[r²SCAN] T2-phase B2GeNb5: conventional cell volume (Z = 4) = 461.4 Å³, volume per atom = 14.42 Å³
[r²SCAN] C3N2Zr5 (space group R-3m): unit-cell volume (hexagonal axes, 30 atoms) = 380.7 Å³
[r²SCAN] BaFO2Sc (space group P4/mmm): cell volume V (5 atoms) = 72.14 Å³, volume per atom = 14.43 Å³
[TPSS] AlB2-type CrB2 (space group P6/mmm) (remark: doubtful): unit-cell volume = 22.84 Å³, number of atoms in the cell = 3
[HSEsol] zincblende gallium nitride: volume of the unit cell (Z = 4) = 89.03 Å³
[PET-OMat-S+D3(BJ) (machine-learned potential)] W4S5Se3 (space group P1): cell volume V = 222.2 Å³, number of formula units Z = 1
[r2SCAN+rVV10] Cd3P2S2Sn (space group P-4m2): unit cell volume = 804.2 Å³, number of atoms in the cell = 32
[LDA] AsP3Pd2 (space group P1): cell volume = 100.5 Å³, number of atoms in the cell = 6
[r2SCAN+rVV10] CsSn7Se8S6 (space group R-3): unit cell volume (hexagonal axes) = 2164 Å³, number of formula units Z = 3, volume per atom = 32.79 Å³
[r2SCAN+rVV10] I4Nb2Se3Te (space group Pc): unit cell volume = 708.4 Å³, number of formula units Z = 2, volume per atom = 35.42 Å³
[r²SCAN] CoRuV6 (space group Pm-3): cell volume = 103.2 Å³, number of atoms in the cell = 8
[MACE-MPA-0 (machine-learned potential)] Pt3Se8 (space group R-3): unit cell volume (hexagonal axes, 33 atoms) = 704.6 Å³
[r²SCAN] BaSi2B2O8 (space group P-3): unit cell volume (Z = 1) = 158.0 Å³
[r²SCAN] InKSe2 (space group I-42d): conventional cell volume (16 atoms) = 523.4 Å³, volume per atom = 32.71 Å³
[SevenNet-0 (machine-learned potential)] CN2Nb4Si (space group C2/m): volume of the unit cell = 213.0 Å³, number of formula units Z = 2
[HSE] Al2BeS4 (space group I-42m): unit-cell volume (Z = 2) = 268.9 Å³
[r2SCAN+U+rVV10] F6Hg2Mn (space group C2/c): unit-cell volume = 1007 Å³, number of atoms in the cell = 72
[SG4] Ba4O2SeTe (space group Amm2): unit cell volume (Z = 2) = 491.2 Å³
[GGA-PBEsol] C2NbW (space group P4/mmm): cell volume = 42.38 Å³, number of atoms in the cell = 4
[r²SCAN] AlGeO8Sc3 (space group Cm): unit cell volume = 293.4 Å³, number of formula units Z = 2, volume per atom = 11.28 Å³
[GGA-PBEsol] MgSeTeZn (space group R3m): conventional cell volume (hexagonal axes) = 327.0 Å³, number of atoms in the cell = 12, volume per atom = 27.25 Å³
[r²SCAN] Ge2HfO6Zr (space group Pmm2): unit-cell volume = 137.9 Å³, number of formula units Z = 1
[r2SCAN+D3(BJ)] Ca2Cl2Te (space group P-3m1): volume of the unit cell (Z = 1) = 138.2 Å³
[PET-OMat-S (machine-learned potential)] FeB-type MnB (space group Pnma): unit cell volume (8 atoms) = 67.04 Å³
[PET-MAD-S 1.6 (machine-learned potential)] CoGeIrSi (space group P2_1): unit cell volume = 103.3 Å³, number of atoms in the cell = 8, volume per atom = 12.91 Å³
[PET-OMat-S (machine-learned potential)] Co3Fe2In (space group C2/m): unit cell volume = 153.6 Å³, number of formula units Z = 2, volume per atom = 12.80 Å³
[optPBE-vdW] ScZr2Mg (space group I-4m2): volume of the unit cell = 181.6 Å³, number of formula units Z = 2, volume per atom = 22.70 Å³
[CHGNet 0.3.0 (machine-learned potential)] BaO6RuSrTi (space group P4mm): volume of the conventional unit cell (Z = 1) = 128.6 Å³
[PET-OMat-S+D3(BJ) (machine-learned potential)] Zn4HgSeTe4 (space group P1): unit cell volume = 282.5 Å³, number of formula units Z = 1
[AM05] B2O4SSeY2 (space group Cm): unit-cell volume = 375.1 Å³, number of formula units Z = 2
[GGA-PBE] Mn2NaNiO6 (space group Cm): unit cell volume (Z = 4) = 472.8 Å³
[r²SCAN] GeO3Zr (space group C2/c): unit-cell volume (Z = 8) = 568.4 Å³